Calculated properties

Task: estimate the r2SCAN+rVV10 result for the HgCdO2(100) (C2/m)/Li2CeN2(0001) (P-3m1) interface.
Answer: work of separation 0.88 J/m², shortest distance across 2.06 Å and interface dipole 1.89 eV

Q: What does r2SCAN+rVV10 give for the Co2MnGe(100) (Fm-3m)/MgO(100) (Fm-3m) interface (remark: this method failed a lab check: work of separation)?
A: The work of separation is 2.03 J/m².

Task: estimate the r2SCAN+rVV10 result for the CsCl(110) (Pm-3m)/ZnO(11-20) (P6_3mc) interface.
Answer: work of separation 0.475 J/m², shortest distance across 2.45 Å and interface dipole -1.08 eV

Task: estimate the r2SCAN+rVV10 result for the Cu(100) (Fm-3m)/HfO2(001) (P4_2/nmc) interface, lattice match 4 (remark: this method failed a lab check: work of separation).
Answer: work of separation 0.967 J/m²

Task: estimate the r2SCAN+rVV10 result for the Nb3Al2C(110) (P4_132)/SiGe(110) (F-43m) interface (remark: this method failed a lab check: work of separation).
Answer: work of separation 2.74 J/m²

Q: What does r2SCAN+rVV10 give for the Sr2Nb5O9(001) (P4/mmm)/FeAs2(101) (Pnnm) interface (remark: this method failed a lab check: work of separation)?
A: The work of separation is 1.47 J/m².

Task: estimate the r2SCAN+rVV10 result for the Ga2O3(100) (C2/m)/SiGe(110) (F-43m) interface.
Answer: work of separation 0.361 J/m², shortest distance across 1.77 Å and interface dipole -0.392 eV

Task: estimate the r2SCAN+rVV10 result for the RbCaF3(110) (Pm-3m)/Sb2S3(100) (Pnma) interface.
Answer: work of separation 0.29 J/m², shortest distance across 2.36 Å and interface dipole -0.25 eV

Q: What does r2SCAN+rVV10 give for the Nb2Se9(010) (P-1)/Ba2NF(01-12) (R-3m) interface?
A: The work of separation is 1.13 J/m² and the shortest distance across is 1.81 Å.

Task: estimate the r2SCAN+rVV10 result for the MoS2(0001) (R3m)/ZrO2(111) (Fm-3m) interface.
Answer: work of separation 0.35 J/m², shortest distance across 3.05 Å and interface dipole 0.08 eV

Q: What does r2SCAN+rVV10 give for the Pt3Ge(112) (I4/mcm)/PtIn2(110) (Fm-3m) interface?
A: The work of separation is 2.58 J/m², the shortest distance across is 2.49 Å and the contact potential is 0.57 eV.

Task: estimate the r2SCAN+rVV10 result for the ZnGa2Se4(001) (I-4)/ZrO2(001) (P4_2/nmc) interface.
Answer: work of separation 0.73 J/m², shortest distance across 1.90 Å and interface dipole 1.18 eV

Q: What does r2SCAN+rVV10 give for the Ti2GaC(10-10) (P6_3/mmc)/InGaSb2(100) (P-4m2) [zincblende (110)] interface (remark: this method failed a lab check: work of separation)?
A: The work of separation is 1.22 J/m².

Task: estimate the r2SCAN+rVV10 result for the Zn(0001) (P6_3/mmc)/Ti2AlN(0001) (P6_3/mmc) interface.
Answer: work of separation 3.33 J/m², shortest distance across 2.57 Å and contact potential -0.627 eV

Task: estimate the r2SCAN+rVV10 result for the CaO2(001) (I4/mmm)/NaTmS2(0001) (R-3m) interface.
Answer: work of separation 0.38 J/m², shortest distance across 2.16 Å and interface dipole 0.55 eV

Q: What does r2SCAN+rVV10 give for the SrF2(110) (Fm-3m)/SrTiO3(110) (Pm-3m) interface?
A: The work of separation is 0.801 J/m², the shortest distance across is 2.42 Å and the interface dipole is -1.85 eV.